Simulation summary

formula, symmetry, method, result
Ga2In2PSb3, Amm2, MACE-MPA-0 (machine-learned potential), cell volume 488.1 Å³; number of formula units Z 2
C2Cl4O2, P2_1/c, r2SCAN+rVV10, cell volume 633.9 Å³; number of formula units Z 4; volume per atom 19.81 Å³
AlInN4Sc2, P4mm, r²SCAN, cell volume 88.95 Å³; number of atoms in the cell 8; volume per atom 11.12 Å³
L12 Ga3Sc, -, SevenNet-l3i5 (machine-learned potential), cell volume (4 atoms) 70.12 Å³; volume per atom 17.53 Å³
C4HfScTa2, P2/m, r²SCAN, cell volume (Z = 1) 93.52 Å³
HfNiSi3, P2/m, r²SCAN, cell volume (Z = 2) 146.9 Å³
TaNb2Mn, Immm, HSE06, cell volume 128.7 Å³; number of formula units Z 2
C6H4BrClO, P2_1/c, r2SCAN+rVV10, cell volume (Z = 4) 654.7 Å³; volume per atom 12.59 Å³
CrPt2Rh, P4/mmm, PBE, cell volume (Z = 1) 58.00 Å³
Be2PdS3, P-4m2, HSE06, cell volume (12 atoms) 188.9 Å³
Sr4Sb2S, I4/mmm, HSEsol, cell volume 502.0 Å³; number of atoms in the cell 14
Ge2IrNi, Pmc2_1, PBEsol, cell volume (8 atoms) 114.3 Å³
AuHfIn, P4/nmm, TM, cell volume (6 atoms) 122.9 Å³
Be3Ru, Pmmn, r²SCAN, cell volume (8 atoms) 73.44 Å³
HS2Sb, R3m, rVV10, "cell volume (hexagonal axes, Z = 3) 205.7 Å³; volume per atom 17.14 Å³"
Li2TlAlSe2S2, C2, r2SCAN+rVV10, cell volume 364.7 Å³; number of atoms in the cell 16
Al2La3O9Ti, Cmmm, MACE-MPA-0 (machine-learned potential), cell volume 345.4 Å³; number of atoms in the cell 30; volume per atom 11.51 Å³
Hf2Se6Zr, P-31m, PBE+D3(BJ), cell volume (Z = 1) 218.3 Å³
B2MgMn2, I4/mmm, MACE-MPA-0 (machine-learned potential), cell volume 104.7 Å³; number of formula units Z 2; volume per atom 10.47 Å³
Sc4InB2N7, Cm, PBE, cell volume (Z = 2) 331.5 Å³
SbSe4Sn2, Fdd2, SevenNet-0 (machine-learned potential), cell volume (Z = 8) 1668 Å³; volume per atom 29.78 Å³
BaSe3, P-42_1m, r²SCAN, cell volume (Z = 2) 231.5 Å³; volume per atom 28.94 Å³
L10 NiPt, P4/mmm, AM05, cell volume (Z = 1) 25.56 Å³
In2Ni5Pb, I4/mmm, PBEsol, cell volume 227.0 Å³; number of atoms in the cell 16; volume per atom 14.19 Å³